Calculated properties

Q: What does r²SCAN+rVV10 give for Mo17TcS36 (Amm2)?
A: The bulk modulus is 57 GPa.

Task: estimate the HSE result for the (112) face of BaCoF₆Mg (C2/c) (terminated by 4 F over MgCo, from the bulk band edges).
Answer: surface ionization energy 6.82 eV

Q: What does HSE give for half-Heusler PtSnTi?
A: The calculated band gap is 1.31 eV.

Task: estimate the r²SCAN result for NiPt2Zn4 (R-3m).
Answer: elastic constant (C11) 208 GPa, elastic constant (C12) 141 GPa, elastic constant (C13) 116 GPa, elastic constant (C33) 186 GPa, elastic constant (C44) 15.8 GPa and elastic constant (C14) -8.7 GPa

Q: What does r²SCAN give for ordered Hf₀.₅Zr₁.₅CS (P3m1)?
A: The nearest neighbours (Hf–C) is 2.29 Å, the nearest neighbours (Zr–C) is 2.32 Å, the nearest neighbours (Hf–S) is 2.66 Å and the nearest neighbours (Zr–S) is 2.68 Å.

Q: What does r²SCAN with HSE06 band edges give for a F_S center in sulvanite-type Cu₃NbS₄ (Δμ at the growth limit of lowest defect ΔH_f)?
A: The formation energy with Fermi level at valence band top (charge +1) is 0.50 eV, the formation energy with Fermi level at valence band top (charge 0) is 2.25 eV and the formation energy with Fermi level at valence band top (charge -1) is 4.75 eV.

Task: estimate the r²SCAN+rVV10 result for Au₂O₃Sn₂ (Pm).
Answer: density 11.12 g/cm³, energy above competing phases 44 meV/atom, cohesive energy 4.53 eV/atom and states at Fermi level 0.12 per eV per atom

Q: What does r²SCAN give for Al₂Ge₂Sr₃ (Immm)?
A: The resistivity at 300 K of a square wire 8 nm wide in r2SCAN is 56.0 μΩ cm.